Computed values

Compound, Symmetry, Functional, Remark, Result, experiment
NaO₈Se₂Tm, "P-1, No. 2", HSE, 4f levels left out, theoretical E_g^dir 5.63 eV, -
Ag2ZnSnS4, Pm, HSE, -, theoretical E_g^dir 1.43 eV, -
C₈H₂₀N₂O₁₀, "P2₁/c, No. 14", HSE, -, theoretical E_g^dir 5.58 eV; theoretical fundamental gap including spin–orbit effects 5.58 eV, -
LiO₆PW, "Pna2₁, No. 33", HSE, -, theoretical E_g^dir 4.91 eV, -
NiO₉Se₃, "Cc, No. 9", HSE, -, theoretical E_g^dir 4.26 eV, -
In₂MgN₂, "R-3m, No. 166", HSE, -, theoretical E_g^dir 1.12 eV; theoretical fundamental gap including spin–orbit effects 1.05 eV, -
AgCl₆FeK₂, "P2₁/c, No. 14", r2SCAN+U+rVV10, -, theoretical E_g^dir 1.33 eV, -
Ca₂CdS₄Sr, "Cmmm, No. 65", HSE, -, theoretical E_g^dir 3.50 eV; theoretical fundamental gap including spin–orbit effects 3.44 eV, -
Na3Ag3ZnF8, R-3m, HSE, -, theoretical E_g^dir 3.76 eV; theoretical fundamental gap including spin–orbit effects 3.67 eV, -
Li4Br3F, Pmn21, HSE, -, theoretical E_g^dir 6.03 eV; theoretical fundamental gap including spin–orbit effects 5.84 eV; theoretical lowest direct energy gap with spin–orbit effects 5.89 eV, -
TlWH2Cl8, P-1, HSE, -, theoretical E_g^dir 1.37 eV, -
AgGeF5, C2/c, HSE, -, theoretical E_g^dir 4.41 eV; theoretical fundamental gap including spin–orbit effects 4.25 eV, -
CdNiGa4O8, R3m, HSE, -, theoretical E_g^dir 2.52 eV, -
C13H13N5O, P-1, r2SCAN+rVV10, -, theoretical E_g^dir 3.51 eV, -
NaS₃SiSr₃, "P-1, No. 2", HSE, -, theoretical E_g^dir 2.26 eV, -
SSiTe, "P2₁/c, No. 14", HSE, -, theoretical E_g^dir 3.01 eV; theoretical density 3.05 g/cm^3; energy relative to the most stable decomposition products 28 meV per atom, -
chalcopyrite zinc silicon phosphide, "I-42d, No. 122", HSE, -, theoretical E_g^dir 1.98 eV; theoretical fundamental gap including spin–orbit effects 1.98 eV, "smallest direct gap 2.96 eV (300 K, electroreflectance), band gap 2.07 eV (chalcopyrite, pseudodirect)"
Cl₆InSb, "P3, No. 143", r2SCAN+rVV10, -, theoretical E_g^dir 3.36 eV; theoretical fundamental gap including spin–orbit effects 3.01 eV, -
Ge₂Hg₃K₂Se₈, "Aea2, No. 41", r2SCAN+rVV10, -, theoretical E_g^dir 1.58 eV; theoretical fundamental gap including spin–orbit effects 1.15 eV, -
Cs₃NpSc₂Se₆, "C2/m, No. 12", HSE, -, theoretical E_g^dir 1.77 eV, -
AgAuBaSe₄Sn, "C2, No. 5", HSE, -, theoretical E_g^dir 1.04 eV; theoretical fundamental gap including spin–orbit effects 0.95 eV; theoretical lowest direct energy gap with spin–orbit effects 1.03 eV, -
Mo₄Nd₂O₁₅, "P-1, No. 2", HSE, 4f levels left out, theoretical E_g^dir 4.01 eV; theoretical fundamental gap including spin–orbit effects 3.97 eV, -
AcAsAuH, "P3m1, No. 156", HSE, -, theoretical E_g^dir 1.01 eV; theoretical fundamental gap including spin–orbit effects 0.36 eV; theoretical lowest direct energy gap with spin–orbit effects 0.95 eV, -
La3AlS6, Cmc21, HSE, -, theoretical E_g^dir 3.06 eV, -
Ba₃H₆ORu, "P4/mbm, No. 127", HSE, -, theoretical E_g^dir 3.42 eV, -
6H-BaTcO3, P63/mmc, HSE, -, theoretical E_g^dir 3.00 eV, -
Cl₆CuNaZn₂, "C2/c, No. 15", r2SCAN+rVV10, -, theoretical E_g^dir 2.22 eV, -
AlCoMnO₄, "P4₁22, No. 91", r2SCAN+U, -, theoretical E_g^dir 1.59 eV, -
hafnium tungstate (HfW₂O₈), "P-31c, No. 163", HSE, -, theoretical E_g^dir 5.14 eV; theoretical fundamental gap including spin–orbit effects 4.93 eV, -
O₁₀Sr₅Ta₂, "P2₁, No. 4", r2SCANh, -, theoretical E_g^dir 4.72 eV; theoretical fundamental gap including spin–orbit effects 4.66 eV; theoretical density 6.09 g/cm^3; energy relative to the most stable decomposition products 47 meV per atom, -
KLi2YI6, R3, r2SCAN+rVV10, -, theoretical E_g^dir 3.77 eV; theoretical fundamental gap including spin–orbit effects 3.39 eV, -
GeS₄Se₄V₄, "F-43m, No. 216", HSE, -, theoretical E_g^dir 0.74 eV, -